DFT results

- NiSbAs (P2/m): r²SCAN interband ε2 (3 eV) 21, interband ε2 (5 eV) 7.2
- InMnGaF6 (#149), +3% biaxial strain in the (0001) plane, other dimensions held: PET-OMat-S (machine-learned potential) lowest optical phonon at the zone centre (negative if imaginary) 42.12 cm⁻¹
- Sr2Ir3PdSb4 (#115): r²SCAN interband ε2 (0.5 eV) 48, interband ε2 (0.75 eV) 53, interband ε2 (1 eV) 29, interband ε2 (1.25 eV) 24, interband ε2 (1.5 eV) 19, interband ε2 (2 eV) 7.8
- Zr6ScGa2N3 (#12): HSE06 formation energy -1.1 eV per atom
- LaY3Ni8 (R3m): r²SCAN states at the Fermi level per eV per atom of its element (La 5d) 0.27, states at the Fermi level per eV per atom of its element (La 4f) 0.048, states at the Fermi level per eV per atom of its element (Y 4d) 0.28, states at the Fermi level per eV per atom of its element (Ni 3d) 0.29
- LaScPt2Si2(0001) surface (#164), outermost layer a half layer of La, subsurface PtSi: r²SCAN tensile surface stress averaged over directions 0.8 N/m
- BeZnSe2 (#26): PBEsol lowest optical phonon at the zone centre (negative if imaginary) 60.01 cm⁻¹, mean lattice thermal conductivity at 300 K 18.55 W/(m K), mean lattice thermal conductivity at 300 K with a single isotope of each element 20.17 W/(m K)
- BaMg9Au2 (#141): r²SCAN nearest neighbours (Mg–Au) 2.85 Å, nearest neighbours (Mg–Mg) 2.97 Å, nearest neighbours (Ba–Mg) 3.77 Å
- RbLiMgS2 (#119): HSE06 calculated least direct gap 4.41 eV, calculated band gap with spin-orbit coupling 4.22 eV
- Lu6IrO12 (#148): r²SCAN shear modulus 74.1 GPa, Young's modulus 193 GPa, Poisson ratio 0.30, density 9.85 g/cm³, hydrostatic bulk modulus 164 GPa, universal anisotropy index 0.25
- TbPd2Cu3 (#191): r²SCAN volume 16 Å³ per atom
- Y2RuIrZn (#44), iridium-193 Mössbauer spectra: r²SCAN isomer shift against Ir metal (Ir) 1.87 mm/s
- TlTi11Ge11TaO48 (#38): HSE06 volume 10 Å³ per atom
- matlockite-type PbBrF (001) covered by cubic GeTe (100): r2SCAN+rVV10 work of separation 0.387 J/m², shortest distance across 3.18 Å, interface dipole -0.289 eV
- KScPuBr6 (#163): r2SCAN+U quadrupole coupling size (Sc) 6.80 MHz, highest NQR line (Sc) 1.33 MHz, field gradient Vzz (Br) -10.5 ×10²¹ V/m², field gradient's asymmetry (Br) 0.83, quadrupole coupling size (Br) 78.3 MHz, highest NQR line (Br) 43.3 MHz
- amorphous titanium germanium niobium oxide (Ti0.61Ge0.22Nb0.17O2.085): r2SCAN+rVV10 (remark: a learned potential made the glass; this method failed its lab check; its conductivities tend to be low) Allen-Feldman thermal conductivity (600 K) 1.14 W/(m K)
- Cr3Ti3Nb2O16 (#1): HSE06 sizes of the largest moments within atomic spheres (Cr) 2.42 μB
- Sr4Ta3O10 (I4/mmm): r²SCAN colour CIELAB (L*) 59, colour CIELAB (a*) 35, colour CIELAB (b*) 66, colour CIELAB (C*) 75
- tetragonal spinel LiZnNbO4 (#95): r²SCAN nearest neighbours (Nb–O) 1.87 Å, nearest neighbours (Zn–O) 1.96 Å, nearest neighbours (Li–O) 2.00 Å
- Ra3NpO6 (C2/m): r²SCAN sizes of spin moments (with spin-orbit coupling, Np) 0.96 μB
- Sr2CaAg6 (#191): r²SCAN formation energy -0.3 eV per atom
- K4Ce3ScS8 (#166): r2SCAN+rVV10 magnetisation 0.027 T
- BaPdS2 (#63), at 600 K: r2SCAN+rVV10 cubic forces at classical thermal displacements percent of harmonic 29, four phonon percent of heat carrying phonons scattering 27, tunnelling percent of conductivity 14
- Er2NCl3 (#12): r2SCAN+rVV10 electron mass (along b) 0.83 m_e, electron mass (at 15° from a) 1.4 m_e, electron mass (at 15° from the normal to the ab plane) 4.4 m_e
- PaNI (#166): r2SCAN+rVV10 field gradient Vzz (N) -0.40 ×10²¹ V/m², field gradient's asymmetry (N) 0.00, quadrupole coupling size (N) 0.200 MHz, highest NQR line (N) 0.150 MHz, field gradient Vzz (I) 8.53 ×10²¹ V/m², field gradient's asymmetry (I) 0.00
- Rb4AuBr7 (#12): r2SCAN+rVV10 wavelength (dip in reflectance) 420 nm, reflectance (dip in reflectance) 7 %
- Sc2Ti2Sb2N (#139): r²SCAN Curie Weiss temperature -164 K
- Ti6Al2O (#164), at 3 GPa: r²SCAN volume 15 Å³ per atom
- La2Pd4ZnP3 (P-4m2): r²SCAN absorption of a small sphere in water (400 to 700 nm) 18 μm²/μm³, absorption of a small sphere in water (700 to 1350 nm) 8.4 μm²/μm³
- Nb15Mn (#65): MACE-MPA-0 (machine-learned potential) bulk modulus 165 GPa
- C16H10F2O3 (#2): r2SCAN+rVV10 energy above hull 305 meV/atom, cohesive energy 5.32 eV/atom, density 1.67 g/cm³
- CsCl-type CoSi, at 300 K: r²SCAN (remark: These force constants put the top of the spectrum at 397 cm⁻¹, where frozen waves give 421, so the fit is doubtful; metallic, and in good metals electrons carry most of the heat; the lattice part leaves out scattering by electrons, so may be too high) lattice thermal conductivity 11 W/(m K), isotopically pure lattice thermal conductivity 11 W/(m K), lattice thermal conductivity in 100 nm grains 9.4 W/(m K), lattice thermal diffusivity 3.2 mm²/s, isochoric heat capacity 3.43 MJ/(m³ K), heat capacity weighted anharmonic linewidth percent of frequency 1.4 [observed: CoSi (P213): thermal conductivity 20.6 W/(m K) (293 K)]